r2SCAN+rVV10 shifted to the HSE06 gap gives Ba2CeThP4 (P2/m) a nb(589 nm) of 2.77, an index of refraction at 589 nm along a principal axis tilted 3° from a of 2.85 and a refractive index at 589 nm for light polarized nearly perpendicular to the ab plane of 2.90.
r2SCAN+rVV10 shifted to the HSE06 gap gives CsRbPbCl4 (#107) a RI at 589 nm (polarization ⊥ c) of 1.86 and a refractive index n in the crystallographic c direction at λ = 589 nm of 1.79.
r2SCAN+rVV10 shifted to the HSE06 gap predicts that TlPt2S3 (#166) has a RI at 589 nm (polarization ⊥ c) of 5.33 and a refractive index n in the crystallographic c direction at λ = 589 nm of 4.55.
r2SCAN shifted to the HSE06 gap predicts that NaPtF5 (#15) has a 589 nm index of refraction with vibration direction approximately normal to (100) of 1.64, a nb(589 nm) of 1.66 and a refractive index at 589 nm at 5° to the c axis of 1.75.